[r²SCAN+rVV10] C₂₄H₁₂F₈I₂N₆O₂ (P-1, triclinic): electron effective mass m* = 3.80 m₀
[r²SCAN] BaTi₄(PO₄)₆ (R-3, rhombohedral): Fröhlich α (holes) = 11.7, mean polar LO phonon energy = 79 meV